Calculated properties

Q: What does r2SCAN+rVV10 give for C12H9FN2O (Cc)?
A: The V_zz(O) is -15.2 ×10²¹ V/m², the oxygen electric field gradient (EFG) asymmetry parameter is 0.16, the O quadrupolar coupling magnitude is 9.42 MHz, the highest nuclear quadrupole resonance frequency of oxygen is 2.81 MHz, the V_zz(F) is 27.3 ×10²¹ V/m² and the fluorine electric field gradient (EFG) asymmetry parameter is 0.16.

Q: What does optB88-vdW give for trigonal Pb5Ge3O11 (lead germanate) (P3, trigonal)?
A: The bulk modulus is 40 GPa.
In the lab, Pb5Ge3O11 (P3) shows a bulk modulus of 39.44 GPa (trigonal, single crystal, 298 K, Hill average of single-crystal constants, adiabatic, resonance).

Q: What does HSE06 + SOC give for the GaAs0.5Sb0.5–In0.0625Al0.9375As0.4375Sb0.5625 heterointerface (substrate: InP(001))?
A: The conduction band offset (In0.0625Al0.9375As0.4375Sb0.5625 relative to GaAs0.5Sb0.5) is 0.402 eV, the valence band offset (GaAs0.5Sb0.5 relative to In0.0625Al0.9375As0.4375Sb0.5625) is 0.325 eV, the calculated band gap of GaAs0.5Sb0.5 is 0.741 eV and the calculated band gap of In0.0625Al0.9375As0.4375Sb0.5625 is 1.47 eV.

Task: estimate the r2SCAN meta-GGA result for monoclinic Mg8PdAu2 (C2/m, monoclinic).
Answer: d_NN(Mg–Pd) 2.69 Å and d_NN(Mg–Au) 2.73 Å

Task: estimate the r2SCAN meta-GGA result for trigonal Fr3AmSb2O6 (P-3m1, trigonal).
Answer: DOS effective mass m_d* of the conduction band 2.4 mₑ, conduction band effective density of states N_c at 300 K 9.3e+19 per cm³, energy distance to the next-lowest conduction band with the same spin orientation 1.18 eV, opposite-spin CB edge relative to the overall CB minimum 1.25 eV, hole eff. mass 13 mₑ and valence-band density-of-states effective mass 10 mₑ

Task: estimate the r2SCAN meta-GGA result for tetragonal Sc4RuCu3 (P4/mmm, tetragonal).
Answer: reflectivity for light of wavelength 450 nm 37 %, reflectivity for light of wavelength 550 nm 45 %, reflectivity for light of wavelength 633 nm 45 % and reflectivity for light of wavelength 650 nm 46 %

Task: estimate the r2SCAN meta-GGA result for Sc3ZnAl (Cmcm).
Answer: MFA critical temperature T_c 486 K, Weiss constant θ 486 K and energy width of the spin-wave spectrum 708 meV

Q: What does r2SCAN meta-GGA give for cubic MgInGa4 (F-43m, cubic)?
A: The absorption cross section per particle volume (C_abs/V) for a small sphere immersed in water, 400 to 700 nm is 2.8 μm²/μm³ and the absorption cross section per particle volume (C_abs/V) for a small sphere immersed in water, 700 to 1350 nm is 0.74 μm²/μm³.

Task: estimate the HSE06 hybrid DFT result for the (Ga_Cd–H_i) defect complex in CdTe (cadmium telluride).
Answer: binding energy E_b (> 0 is attractive) for E_F at the VBM -0.33 eV, binding energy E_b (> 0 is attractive) for E_F at midgap -0.05 eV, binding energy E_b (> 0 is attractive) for E_F at the CBM 1.12 eV and binding energy E_b (> 0 is attractive) for neutral defects 1.46 eV

Q: What does r2SCAN+rVV10 give for rhombohedral Bi3AsTe3S3 (R3m, rhombohedral)?
A: The 6s orbital population per Bi atom (occupied states) is 2.0, the centre of gravity of the occupied Bi 6s states with respect to the top of the valence band is -10.48 eV, the 6p orbital population per Bi atom (occupied states) is 2.4, the 4s orbital population per As atom (occupied states) is 1.9, the centre of gravity of the occupied As 4s states with respect to the top of the valence band is -10.59 eV and the 4p orbital population per As atom (occupied states) is 2.8.

Q: What does r2SCAN + SOC give for orthorhombic K4TlF5 (Immm, orthorhombic)?
A: The valence-band spin-splitting energy is 0.00 meV, the valence-band linear Rashba/Dresselhaus spin-splitting coefficient is 0.00 eV Å, the conduction band spin-splitting energy is 0.00 meV and the conduction band spin splitting parameter α_c is 0.00 eV Å.

Q: What does r2SCAN shifted to the HSE06 gap give for hexagonal RaH2 (P6_3/mmc, hexagonal)?
A: The threshold energy for direct absorption of 1 per micrometer is 3.89 eV, the calculated absorption onset relative to the band gap is 1.10 eV, the threshold energy for direct absorption of 10 per micrometer is 4.17 eV, the absorption coefficient at 589 nm from direct transitions is 0.00 per μm and the maximum theoretical PV efficiency for a 0.5-micrometer-thick absorber (direct absorption only) is 0.1 %.